- Mo2Fe3Si(11-20) surface [P63/mmc]: DFT (r2SCAN) (remark: on (11−20), with the saddle 0.09 eV below the gas) r2SCAN activation energy for NH3 dissociation from the gas phase 0.00 eV
- BaZnIn3(001) surface [I4mm]: DFT (r2SCAN) (remark: on the Ba side of (001), N next to Ba, H to Ba and In) r2SCAN activation energy for NH3 dissociation from the gas phase 0.61 eV, r2SCAN activation energy for dissociation of adsorbed NH3 1.11 eV, r2SCAN TS energy for NH3 dissociation relative to the gas-phase molecule and clean surface 0.612 eV